DFT results

With DFT-r2SCAN, we obtain for orthorhombic TiRuPt (space group No. 38) a mean Bader basin volume (Ti) of 9.1 Å³, a mean Bader basin volume (Ru) of 16.2 Å³ and a mean Bader basin volume (Pt) of 18.6 Å³.
Calculations on the (110) CsCl-type LiTl surface (7.2-Å-thick slab) with DFT-PBEsol (remark: doubtful) yield a work function of 3.77 eV.
Calculations on tetragonal LaMg₂SnSi (space group No. 107) with DFT-r2SCAN yield a field gradient Vzz (La) of 4.58 ×10²¹ V/m², a field gradient's asymmetry (La) of 0.00, a quadrupole coupling size (La) of 22.8 MHz, a highest NQR line (La) of 4.89 MHz, a field gradient Vzz (Mg) of 0.28 ×10²¹ V/m² and a field gradient's asymmetry (Mg) of 0.23.
Calculations on tetragonal MgRuGe (space group No. 129) with DFT-r2SCAN yield a unscreened plasma energy of free electrons of 2.91 eV, a least unscreened plasma energy over polarisations of 1.21 eV, a lowest plasmon of 18.52 eV, a plasmonic quality −ε1/ε2 at 633 nm of 0.01, a sunlight absorbed by an opaque piece of 49 % and a daylight through a 10 nm film of 27 %.
With DFT-HSE06, we obtain for monoclinic Cd₅PbS₆ (space group No. 12) a formation energy of -0.63 eV per atom.
With DFT-r2SCAN, we obtain for tetragonal La₂Ni₃ZnSi₄ (space group No. 115) a reflectance (450 nm) of 46 %, a reflectance (550 nm) of 43 %, a reflectance (633 nm) of 46 % and a reflectance (650 nm) of 47 %.
Calculations on orthorhombic SrPbHf₂O₆ (space group No. 44) (+2% [001] uniaxial strain) with DFT-HSE06 yield a calculated smallest direct gap of 4.796 eV.
With DFT-r2SCAN, we obtain for tetragonal NbPt₆Sn (space group No. 123) a plasma frequency of 3.00 eV, a rms Fermi velocity of 2.97 ×10⁵ m/s, a resistivity times mean free path of 18.4 ×10⁻¹⁶ Ω m², a lowest plasma frequency of 2.86 eV, a highest plasma frequency of 3.26 eV and a resistivity times mean free path along best axis of 16.7 ×10⁻¹⁶ Ω m².
With r²SCAN with HSE06 band edges, we obtain for interstitial Zn in ZnSnF6 (space group R-3) (remark: further charges may be stable) a zero phonon line (hole capture at charge 0) of 4.68 eV, a relaxation energy (hole capture at charge 0) of 1.47 eV, a mean phonon energy (hole capture at charge 0) of 45 meV, a lower bound on the Huang Rhys factor (hole capture at charge 0) of 32.8, a classical barrier to nonradiative capture (hole capture at charge 0) of 1.74 eV and an emission peak if radiative (hole capture at charge 0) of 3.21 eV.
With PBEsol, at the ground state's structure, we obtain for LaMg2TaN4 (space group I-42m) an estimated depth of Ce³⁺'s 5d level below the conduction band of 0.11 eV.
With r²SCAN with HSE06 band edges, we obtain for N_C in 15R-SiC (space group No. 160) (Wyckoff position 3a at (0, 0, 0.58), chemical potentials most favourable to the defect) a formation energy with Fermi level at valence band top (charge +1) of -1.31 eV and a formation energy with Fermi level at valence band top (charge 0) of 1.50 eV.
With r²SCAN+rVV10, we obtain for triclinic C₁₀H₉N₃O₃ (space group No. 2) a mean Bader basin volume (C) of 9.2 Å³, a mean Bader basin volume (H) of 4.7 Å³, a mean Bader basin volume (O) of 16.3 Å³ and a mean Bader basin volume (N) of 12.3 Å³.
With G0W0+BSE, we obtain for rhombohedral PdPbF₆ (space group No. 148) ((0001) plane strained biaxially by +2%, remaining dimensions unchanged) an energy of the lowest bright exciton of 4.553 eV.
Calculations on rhombohedral CsRb₂Np₃S₈ (space group No. 160) with r²SCAN+rVV10 yield a magnetisation of 0.075 T.
Calculations on stannite-type Cu₂FeGeSe₄ with DFT-r2SCAN yield an elastic constant (C11) of 91.5 GPa, an elastic constant (C12) of 60.7 GPa, an elastic constant (C13) of 55.0 GPa, an elastic constant (C33) of 89.5 GPa, an elastic constant (C44) of 37.3 GPa and an elastic constant (C66) of 42.2 GPa.
Calculations on trigonal MnScIrO₆ (space group No. 163) with r²SCAN+U yield a rms displacement along one axis at 0 K (Mn) of 0.036 Å, a rms displacement along one axis at 0 K (Sc) of 0.043 Å, a rms displacement along one axis at 0 K (Ir) of 0.025 Å and a rms displacement along one axis at 0 K (O) of 0.054 Å.
Calculations on Sc2O2BrI (space group P4mm) with DD-r²SCANH yield a calculated band gap of 3.65 eV.
With PET-MAD-S 1.6+D3(BJ) (machine-learned potential), we obtain for tetragonal SrCa₂NSb (space group No. 123) a shear modulus (Hill average) of 48.20 GPa, a Young's modulus (Hill average) of 113.9 GPa, an elastic constant C11 of 132.0 GPa, an elastic constant C12 of 32.02 GPa, an elastic constant C13 of 20.60 GPa and an elastic constant C33 of 126.5 GPa.
With rev-vdW-DF2, we obtain for a freestanding sheet of orthorhombic Ge₂SeTe (space group No. 26) (4L) (remark: doubtful: the cells may differ in a second way, such as a distortion that only some of them made, so their differences needn't come from the stated change) a cleavage energy of 0.40 J/m².
Calculations on InP/In0.875Ga0.125As0.375P0.625 on InP(110) with HSE06+SOC yield an electron barrier from the first layer into the second of -0.170 eV, a hole barrier from the first layer into the second of -0.220 eV, a calculated first layer's gap of 1.384 eV and a calculated second layer's gap of 0.994 eV.
With DFT-r2SCAN, we obtain for tetragonal Ag₄TeF₁₀ (space group No. 87) a field gradient Vzz (Ag) of -10.5 ×10²¹ V/m², a field gradient's asymmetry (Ag) of 0.41, a field gradient Vzz (Te) of 0.66 ×10²¹ V/m² and a field gradient's asymmetry (Te) of 0.00.
With DFT-r2SCAN, we obtain for tetragonal Ga₃AlP₄ (space group No. 121) a powder d of 28.9 pm/V, a largest d with pump and harmonic polarised alike of 39.5 pm/V and a Miller ratio of 0.061 pm/V.
Calculations on a neutral O vacancy in Bi8Rh8O27 (space group P-4m2) (O-rich) with DFT-r2SCAN yield a formation energy of 2.26 eV.
Calculations on hexagonal CsHoS₂ (space group No. 194) with r²SCAN+rVV10 (remark: 4f levels left out) yield an energy above hull of 0.0 meV/atom and a density of 5.34 g/cm³.